Computed values

crystal & space group & system & theory & remark & result & experimental value \\
\hline
spinel zinc cobaltite (ZnCo2O4) & - & - & r2SCAN+U & - & S_vib(50 K) 2.8 J/(mol K); S_vib(100 K) 16.1 J/(mol K); S_vib(200 K) 54.6 J/(mol K); S_vib(298 K) 95.2 J/(mol K); S_vib(600 K) 193.9 J/(mol K); S_vib(1000 K) 277.2 J/(mol K) & - \\
BaPt2In2 & P4/nmm & - & r2SCAN & - & E_above_hull 0.0 meV/atom; cohesive energy 4.43 eV per atom; Fermi-level density of states 0.54 per eV per atom; band-structure Sommerfeld coefficient γ_band 6.40 mJ/(mol K²); crystal density 10.24 g cm⁻³; heat of formation with spin-orbit effects included -0.760 eV per atom & - \\
EuPd3B & Pm-3m & - & r2SCAN & - & E_above_hull 134 meV/atom; cohesive energy 4.65 eV per atom; Fermi-level density of states 1.06 per eV per atom; band-structure Sommerfeld coefficient γ_band 12.55 mJ/(mol K²); crystal density 9.81 g cm⁻³ & - \\
HgCd2S2Se & I-4m2 & - & r2SCAN & - & softest optical mode frequency at q = 0 (negative if unstable) 30.42 cm⁻¹; mean coefficient of linear thermal expansion at room temperature 3.990 ppm/K; Gruneisen gamma at room temperature 0.467; isobaric heat capacity at room temperature 141.84 J/(mol K); S at 298.15 K 248.28 J/(mol K) & - \\
La2NiS & Cmcm & - & PBEsol+DMFT & - & electronic specific-heat coefficient γ 7.108 mJ/(mol K²) & - \\
TiZr2N & Immm & - & PBEsol+DMFT & - & electronic specific-heat coefficient γ 8.000 mJ/(mol K²) & - \\
Pd3TeS3Se2 & Cm & same cell size and shape as Pt3TeS3Se2 & PBEsol+DMFT & - & electronic specific-heat coefficient γ 9.522 mJ/(mol K²) & - \\
Li2Mn2As2H & I4/mmm & - & r2SCAN & - & E_above_hull 62 meV/atom; cohesive energy 3.08 eV per atom; Fermi-level density of states 0.26 per eV per atom; band-structure Sommerfeld coefficient γ_band 4.27 mJ/(mol K²); crystal density 4.48 g cm⁻³ & - \\
LaCo4Zn & P-6m2 & - & r2SCAN & - & E_above_hull 132 meV/atom; cohesive energy 4.04 eV per atom; Fermi-level density of states 0.84 per eV per atom; band-structure Sommerfeld coefficient γ_band 11.88 mJ/(mol K²); crystal density 8.16 g cm⁻³ & - \\
Ti2PdPt2 & P4/mbm & - & r2SCAN & - & E_above_hull 67 meV/atom; cohesive energy 5.82 eV per atom; Fermi-level density of states 0.49 per eV per atom; band-structure Sommerfeld coefficient γ_band 5.75 mJ/(mol K²); crystal density 12.31 g cm⁻³; heat of formation with spin-orbit effects included -0.845 eV per atom & - \\
RuSi2 & P4/mmm & - & PBEsol+DMFT & - & electronic specific-heat coefficient γ 1.857 mJ/(mol K²) & - \\
Mg2HfIr2Ag & P4/mmm & - & r2SCAN, harmonic & - & ratio of the frequencies just above and just below the lowest phonon gap in r2SCAN (1 for a gapless spectrum) 1; zero-point energy (ZPE) calculated with r2SCAN 30.0 meV/atom; vibrational entropy S_vib at 298 K (r2SCAN) 210.6 J/(mol K) & - \\
Co2IrGa3 & P4/mmm & - & r2SCAN & - & E_above_hull 40 meV/atom; cohesive energy 4.46 eV per atom; Fermi-level density of states 0.25 per eV per atom; band-structure Sommerfeld coefficient γ_band 3.48 mJ/(mol K²); crystal density 11.58 g cm⁻³; heat of formation with spin-orbit effects included -0.265 eV per atom & - \\
Co3SiTe4 & I-42m & - & PBEsol+DMFT & - & electronic specific-heat coefficient γ 43.304 mJ/(mol K²) & - \\
takedaite (calcium orthoborate) (Ca3(BO3)2) & - & - & r2SCAN, harmonic & - & ratio of the frequencies just above and just below the lowest phonon gap in r2SCAN (1 for a gapless spectrum) 1.3; zero-point energy (ZPE) calculated with r2SCAN 89.4 meV/atom; vibrational entropy S_vib at 298 K (r2SCAN) 186 J/(mol K) & standard entropy 183.6 J/(mol K) (298 K) \\
HfThSi2O8 & I-4m2 & - & PBEsol & - & one-third of the trace of the high-frequency dielectric tensor 3.887; mean coefficient of linear thermal expansion at room temperature 2.728 ppm/K; Gruneisen gamma at room temperature 0.661; isobaric heat capacity at room temperature 209.0 J/(mol K); S at 298.15 K 204.1 J/(mol K); isotropically averaged refractive index n(λ → ∞) 1.972 & - \\
Pd5Cu5B2 & F-43m & - & r2SCAN & - & constant-volume heat capacity at 50 K 82 J/(mol K); constant-volume heat capacity at 100 K 178 J/(mol K); constant-volume heat capacity at 200 K 250 J/(mol K); constant-volume heat capacity at 298 K 274 J/(mol K); constant-volume heat capacity at 600 K 292 J/(mol K); constant-volume heat capacity at 1000 K 296 J/(mol K) & - \\
La3Ni8Al & R3m & - & r2SCAN & - & E_above_hull 79 meV/atom; cohesive energy 4.65 eV per atom; Fermi-level density of states 0.57 per eV per atom; band-structure Sommerfeld coefficient γ_band 16.2 mJ/(mol K²); crystal density 8.27 g cm⁻³ & - \\
nickelskutterudite (NiAs3) & Im-3 & - & r2SCAN & - & E_above_hull 18 meV/atom; cohesive energy 3.51 eV per atom; Fermi-level density of states 0.59 per eV per atom; band-structure Sommerfeld coefficient γ_band 5.60 mJ/(mol K²); crystal density 6.50 g cm⁻³ & density 6.43 g/cm³ (skutterudite) \\
a-As22Te78 & - & - & r2SCAN+rVV10 & a learned potential made the glass & phonon entropy Sph (T = 300 K) 5.98 k_B per atom; phonon zero-point energy 18.2 meV/atom & - \\
Co5Ti & Amm2 & - & PBEsol+DMFT & - & electronic specific-heat coefficient γ 57.114 mJ/(mol K²) & - \\
La8GeAs5 & I-4 & - & r2SCAN+rVV10 & - & E_above_hull 18 meV/atom; cohesive energy 5.26 eV per atom; Fermi-level density of states 1.04 per eV per atom; band-structure Sommerfeld coefficient γ_band 34.3 mJ/(mol K²); crystal density 6.63 g cm⁻³ & - \\
PtNi & P213 & - & PBEsol+DMFT & - & electronic specific-heat coefficient γ 21.02 mJ/(mol K²) & Pt0.5Ni0.5 (alloy, disordered fcc, Fm-3m): Sommerfeld coefficient 12.81 mJ/(mol K²) (polycrystal, disordered, low-temperature specific heat) \\
NbHgI4 & C2/m & - & PBEsol+DMFT & - & electronic specific-heat coefficient γ 13.386 mJ/(mol K²) & - \\
V6ZnGa & Amm2 & - & r2SCAN & - & cohesive energy 4.17 eV per atom; Fermi-level density of states 0.78 per eV per atom; band-structure Sommerfeld coefficient γ_band 14.64 mJ/(mol K²); crystal density 6.78 g cm⁻³ & - \\
Nb4Rh5Ga & Pmmm & - & r2SCAN & - & E_above_hull 63 meV/atom; cohesive energy 6.07 eV per atom; Fermi-level density of states 0.70 per eV per atom; band-structure Sommerfeld coefficient γ_band 16.4 mJ/(mol K²); crystal density 10.36 g cm⁻³ & - \\
Ni2Ga3 with Co on 4 of 8 Ni sites & - & - & r2SCAN & - & volume change vs. the unreacted elements -14.5 %; formation energy (E_form) -0.307 eV/atom; reaction energy for formation from competing phases 0.0011 eV/atom & - \\
a-Si60C10N11H19 (2.290 g/cm3) & - & - & r2SCAN+rVV10 & a learned potential made the glass; the alloy has partly unmixed & phonon entropy Sph (T = 300 K) 1.74 k_B per atom; phonon zero-point energy 115 meV/atom & - \\
NbV2P & Cmcm & -3% (001) biaxial strain & PBEsol+DMFT & - & electronic specific-heat coefficient γ 5.532 mJ/(mol K²) & - \\
PtCuSb2 & P-3m1 & - & PET-OMAD-S (machine-learned potential) & - & softest optical mode frequency at q = 0 (negative if unstable) 71.99 cm⁻¹; mean coefficient of linear thermal expansion at room temperature 13.73 ppm/K; basal-plane linear expansion coefficient α⊥ at room temperature 18.31 ppm/K; αc at room temperature 4.560 ppm/K; Gruneisen gamma at room temperature 2.021; isobaric heat capacity at room temperature 99.40 J/(mol K) & - \\
Ti6C & P-31m & same cell size and shape as Sc6C & PBEsol+DMFT & - & electronic specific-heat coefficient γ 29.302 mJ/(mol K²) & - \\
Ba3Nb2SnO9 & P-3m1 & +1% (10-10) biaxial strain & PBEsol+DMFT & - & electronic specific-heat coefficient γ 24.16 mJ/(mol K²) & - \\